Simulation summary

AlRuNiTi (space group F-43m, no. 216) by DFT-r2SCAN → magnetisation 0.17 T, spin polarisation at Fermi level 20 %
Laves phase Bi2K by r2SCAN+rVV10 → plasma frequency 6.82 eV, rms Fermi velocity 12.6 ×10⁵ m/s, resistivity times mean free path 13.9 ×10⁻¹⁶ Ω m²
PtNiO4 (space group Cmmm, no. 65), at a temperature of 600 K by r2SCAN+U → lattice thermal conductivity within one 100 nm grain (a) 9.4 W/(m K), lattice thermal conductivity within one 100 nm grain (b) 4.6 W/(m K), lattice thermal conductivity within one 100 nm grain (c) 28 W/(m K)
MgCdSe2 (space group P-4m2) by Boltzmann equation in r2SCAN+rVV10 → share of the lattice thermal conductivity that is tunnelling between modes at 300 K by the Boltzmann equation in r2SCAN 0.95 %, ratio of the best direction's lattice thermal conductivity to the worst's at 300 K by the Boltzmann equation in r2SCAN 1.20, lattice thermal conductivity in its worst direction at 300 K by the Boltzmann equation in r2SCAN 6.01 W/(m K), mean width of the phonons, as a share of their frequency, at 300 K by the Boltzmann equation in r2SCAN 1.24 %, mean lattice thermal conductivity at 300 K by the Boltzmann equation in r2SCAN 6.82 W/(m K), mean lattice thermal conductivity in r2SCAN with dispersion forces at 300 K in grains of 20 nm 2.12 W/(m K)
Ta2Ge (space group I4/mcm) by PBEsol with spin–orbit coupling → resistivity rise at 300 K 0.35 % per K, resistivity at 77 K 15 μΩ cm, resistivity of 8nm wire along best of three axes at 300 K 82 μΩ cm, current weighted mean free path at 300 K 3.5 nm, Drude lifetime at 300 K 9.1 fs, electronic thermal conductivity by Wiedemann Franz at 300 K 9.1 W/(m K)
Be2Sm2GeO7 (space group P-421m, no. 113) by DFT-r2SCAN (remark: signs depend on the cell's orientation) → second-harmonic coefficient (d14) 0.36 pm/V
C10H14Cu2I2N4Se2 (space group P21/c, no. 14), H vacancy defect, position 4e, fractional coordinates 0.42, 0.17, 0.08, with the crystal's decomposition phases as atomic reservoirs by r2SCAN+rVV10 with HSE06 band edges (remark: further charges may be stable) → formation energy with Fermi level at valence band top (charge 0) 1.50 eV, formation energy with Fermi level at valence band top (charge -1) 3.52 eV
Pt12FeY3 (space group P4/mmm, no. 123) by DFT-r2SCAN → sizes of spin moments (with spin-orbit coupling, Fe) 3.62 μB